[r2SCAN+rVV10] SnIrS4 [C2/m]: exfoliation energy per unit area = 23.3 meV/Å², exfoliation energy per atom = 88 meV/atom, exfoliation energy from a more stable stacking = 29.6 meV/Å², N(E_F) of the monolayer = 0.53 per eV per atom, monolayer work function = 6.48 eV
[r2SCAN+rVV10] SrHPO₃·H₂O [P2₁/c]: exfoliation energy per unit area = 28.6 meV/Å², exfoliation energy per atom = 46 meV/atom, E_exf (unrelaxed layer) = 41.6 meV/Å², ionization potential (IP) of the isolated layer = 7.30 eV, monolayer electron affinity = 0.75 eV
[r2SCAN+rVV10] SrIn(BF₄)F₂ [P1]: exfoliation energy per unit area = 11.3 meV/Å², exfoliation energy per atom = 27 meV/atom, E_exf (unrelaxed layer) = 16.3 meV/Å², electrostatic potential step across the monolayer = 1.02 eV
[r2SCAN+rVV10] Ba₃Rh [Cmcm]: exfoliation energy per unit area = 44.5 meV/Å², exfoliation energy per atom = 256 meV/atom, N(E_F) of the monolayer = 1.01 per eV per atom, monolayer work function = 2.57 eV, geometric thickness of one layer (without vdW radii) = 4.28 Å
[r2SCAN+rVV10] Co₂MnSe₆ [C2/m]: exfoliation energy per unit area = 23.9 meV/Å², exfoliation energy per atom = 80 meV/atom, exfoliation energy from a more stable stacking = 25.2 meV/Å², N(E_F) of the monolayer = 0.31 per eV per atom, monolayer work function = 5.64 eV
[r2SCAN+rVV10] Zr₂Te₄O₁₁Cl₂ [P1̄]: exfoliation energy per unit area = 32.5 meV/Å², exfoliation energy per atom = 69 meV/atom, E_exf (unrelaxed layer) = 42.4 meV/Å²
[r2SCAN+rVV10] Sb₂SiTe₄ [R3̄m]: exfoliation energy per unit area = 20.8 meV/Å², exfoliation energy per atom = 46 meV/atom, ionization potential (IP) of the isolated layer = 4.75 eV
[r2SCAN+rVV10] MnGe2Se4 [C2/m]: exfoliation energy per unit area = 16.6 meV/Å², non-dispersion part of the exfoliation energy = 3.01 meV/Å²
[r2SCAN+D4] Li₂Te₇ [P3̄m1]: exfoliation energy per unit area = 20.5 meV/Å², non-dispersion part of the exfoliation energy = 8.3 meV/Å²
[r2SCAN+rVV10] MgPd₂Te₆ [R3̄]: exfoliation energy per unit area = 32.7 meV/Å², non-dispersion part of the exfoliation energy = 17.1 meV/Å²
[r2SCAN+rVV10] IrPSeS₃ [C2/m]: exfoliation energy per unit area = 18.4 meV/Å², exfoliation energy per atom = 65 meV/atom, ionization potential (IP) of the isolated layer = 5.94 eV
[r2SCAN+rVV10] AmAt3 [R-3]: exfoliation energy per unit area = 13.3 meV/Å², exfoliation energy per atom = 85 meV/atom, monolayer work function = 5.83 eV, net magnetisation M of the isolated layer = 6 μB per formula unit
[r2SCAN+rVV10] CaBi₂S₄ [R3̄m]: exfoliation energy per unit area = 16.9 meV/Å², exfoliation energy per atom = 34 meV/atom, ionization potential (IP) of the isolated layer = 6.76 eV
[r2SCAN+D4] orthorhombic SiAs2 [Pbam]: exfoliation energy per unit area = 17.3 meV/Å², isolated-layer ionization energy IE (work function if metallic) = 5.529 eV, areal magnetization of an isolated monolayer = 0 μB per nm², calculated monolayer E_g,dir − E_g = 0.00 eV, calculated band gap increase from bulk to freestanding monolayer = 0.50 eV
[r2SCAN+rVV10] AmBr2F [Cm]: exfoliation energy per unit area = 12.6 meV/Å², exfoliation energy per atom = 46 meV/atom, ionization potential (IP) of the isolated layer = 7.17 eV
[r2SCAN+rVV10] MnZrTe₄ [P2/m]: exfoliation energy per unit area = 21.0 meV/Å², exfoliation energy per atom = 93 meV/atom, N(E_F) of the monolayer = 0.46 per eV per atom, monolayer work function = 5.12 eV, net magnetisation M of the isolated layer = 3.25 μB per formula unit
[r2SCAN+rVV10] Cs₄Ta₂Ni₃Zn₂As₇ [P4̄m2]: exfoliation energy per unit area = 9.8 meV/Å²
[r2SCAN+rVV10] C₁₀H₈Cl₂Cu₂N₂ [P2₁/c]: exfoliation energy per unit area = 19.1 meV/Å², exfoliation energy per atom = 37 meV/atom, ionization potential (IP) of the isolated layer = 3.82 eV, monolayer electron affinity = 3.21 eV
[r2SCAN+rVV10] tantalum(IV) telluride [P6₃/mmc]: exfoliation energy per unit area = 22.0 meV/Å², exfoliation energy per atom = 87 meV/atom, exfoliation energy from a more stable stacking = 22.8 meV/Å², N(E_F) of the monolayer = 0.35 per eV per atom, monolayer work function = 5.09 eV
[r2SCAN+rVV10] CuP₁₅ [P1̄]: exfoliation energy per unit area = 24.7 meV/Å², exfoliation energy per atom = 46 meV/atom, ionization potential (IP) of the isolated layer = 5.60 eV, monolayer electron affinity = 3.99 eV
[r2SCAN+rVV10] CuPt₃O₈ [R3̄m]: exfoliation energy per unit area = 26.3 meV/Å², exfoliation energy per atom = 72 meV/atom, exfoliation energy from a more stable stacking = 27.8 meV/Å², monolayer work function = 7.50 eV
[r2SCAN+rVV10] Nb₃S₄ [P3̄m1]: exfoliation energy per unit area = 25.0 meV/Å², exfoliation energy per atom = 34 meV/atom, N(E_F) of the monolayer = 0.27 per eV per atom, monolayer work function = 5.85 eV, geometric thickness of one layer (without vdW radii) = 9.76 Å
[r2SCAN+rVV10] titanium nitride bromide [Pmmn]: exfoliation energy per unit area = 15.9 meV/Å², exfoliation energy per atom = 35 meV/atom, ionization potential (IP) of the isolated layer = 6.57 eV, monolayer electron affinity = 5.67 eV, geometric thickness of one layer (without vdW radii) = 5.47 Å
[r2SCAN+U+rVV10] Li₂MoCl₆ [R3̄]: exfoliation energy per unit area = 12.4 meV/Å², exfoliation energy per atom = 46 meV/atom, ionization potential (IP) of the isolated layer = 7.64 eV, monolayer electron affinity = 6.45 eV